Computed values

DFT-HSE06 predicts that Cs$_2$RbTl$_2$Br$_7$ (#139) has a theoretical band gap E$_g$ of 0.00 eV.

DFT-PBEsol predicts that Li$_2$Ta$_2$SeS$_3$ (#156) (under uniaxial strain of +1.5% in the [1$\bar{1}$00] direction, other dimensions fixed) has a theoretical band gap E$_g$ of 0.64 eV.

DFT-PBEsol gives MnRu$_2$Ga (#166) (under biaxial strain of -1.5% in the (10$\bar{1}$0) plane) a theoretical band gap E$_g$ of 0.00 eV.

vdW-DF-C09 gives PtCoNi$_2$Si$_2$ (#99) a theoretical band gap E$_g$ of 0.00 eV.

GW (G0W0@HSE06) gives LiBaP$_3$O$_9$·3H$_2$O (#2) (start: HSE06) a theoretical band gap E$_g$ of 9.69 eV.

DFT-HSE06 predicts that Rb2PdF5 (P4/mmm) has a theoretical band gap E$_g$ of 2.97 eV.

DFT-r2SCAN gives La$_2$YSbO$_7$ (#74) a theoretical band gap E$_g$ of 3.54 eV.

DFT-HSE06 gives Mg2Sc2Cu (I4/mmm) a theoretical band gap E$_g$ of 0.00 eV.

HSEsol gives Co$_3$Cd$_2$B$_2$ (#65) a theoretical band gap E$_g$ of 0.00 eV.

DFT-HSE06 predicts that NaNbS$_2$ (#194) has a theoretical band gap E$_g$ of 1.12 eV.

DFT-HSE06 predicts that a random alloy of Cd0.896Zn0.104S (P63mc) has a theoretical band gap E$_g$ of 2.31 eV.

DFT-r2SCAN gives Zr$_4$Zn$_2$In$_5$ (#10) a theoretical band gap E$_g$ of 0.00 eV.

DFT-HSE06 predicts that rock-salt thallium chloride (under biaxial strain of +1% in the (110) plane) has a theoretical band gap E$_g$ of 3.32 eV. In experiments on unstrained TlCl (cubic, Pm-3m), the band gap is 3.2 eV.

DFT-HSE06 gives B$_4$O$_5$S (#1) a theoretical band gap E$_g$ of 5.57 eV.

DFT-HSE06 predicts that Ag$_{16}$BiIn$_7$B$_8$S$_{32}$ (#82) has a theoretical band gap E$_g$ of 1.81 eV.

DFT-HSE06 predicts that Rb$_3$Na(SeO$_3$)$_2$ (#164) has a theoretical band gap E$_g$ of 5.49 eV.

DFT-r2SCAN predicts that a (11$\bar{2}$0)-oriented MgCd$_4$Se$_2$Te$_3$ surface (#160) (thickness t = 8.9 Å) has a theoretical band gap E$_g$ of 1.91 eV.

PBEsol+D3 predicts that a (001) slab of Ba$_3$Sr (thickness ≈ 14 Å, indexed as {110} in the underlying cubic cell, Hg substituted for the outermost Ba) has a theoretical band gap E$_g$ of 0.00 eV.

DFT (LDA) gives Ag$_2$S$_3$ (#43) a theoretical band gap E$_g$ of 0.76 eV.

WC gives AuCu$_2$Zn (#119) a theoretical band gap E$_g$ of 0.00 eV.

DFT-HSE06 gives SnNbS$_2$ (#194) a theoretical band gap E$_g$ of 0.00 eV.

DFT-HSE06 predicts that Al$_5$Sb$_3$Te$_3$ (#25) has a theoretical band gap E$_g$ of 1.49 eV.

DFT-HSE06 predicts that Cs$_2$CuF$_5$ (#123) has a theoretical band gap E$_g$ of 3.46 eV.

DFT-HSE06 gives half-Heusler hafnium nickel tin (#216) a theoretical band gap E$_g$ of 0.46 eV. As measured, it has a band gap of 0.22 eV (half-Heusler, approximate, undoped).

DFT-HSE06 gives Pr$_3$Si$_2$O$_8$Cl (#15) (remark: 4f levels left out) a theoretical band gap E$_g$ of 6.77 eV.

DD-RSH-CAM predicts that C$_4$H$_{20}$Cl$_6$Ir$_2$O$_6$ (#2) (external pressure of 4 GPa) has a theoretical band gap E$_g$ of 5.91 eV.

HSE06+D3(BJ) predicts that Hg$_3$GeO$_4$ (#1) has a theoretical band gap E$_g$ of 3.02 eV.

MS-PBEl predicts that Cu$_2$Rh$_2$Al$_7$ (#12) has a theoretical band gap E$_g$ of 0.00 eV.

DFT-HSE06 predicts that Ce5Ho3N8 (R-3m) (remark: 4f levels left out) has a theoretical band gap E$_g$ of 0.00 eV.

DFT-HSE06 gives Zn2Hg4Se5Te (P3m1) (+2% biaxial strain in the (10-10) plane) a theoretical band gap E$_g$ of 0.00 eV.

DFT-PBEsol predicts that CuGaF4 (P-43m) (at 4 GPa) has a theoretical band gap E$_g$ of 0.00 eV.

DFT-r2SCAN predicts that Ru$_5$Ge (#10) (-1% uniaxial strain parallel to [010]) has a theoretical band gap E$_g$ of 0.00 eV.